We ran HSE06 on Al replacing Mg in cubic MgO in #225 (remark: further charges may be stable) and found that its transition level above valence band (+1/0) is 6.49 eV and its transition level below conduction band (+1/0) is 0.05 eV.
We ran r2SCAN with HSE06 band edges on interstitial H in orthorhombic F5GaMg in #20 and found that its transition level above valence band (+1/-1) is 6.51 eV and its transition level below conduction band (+1/-1) is 1.83 eV.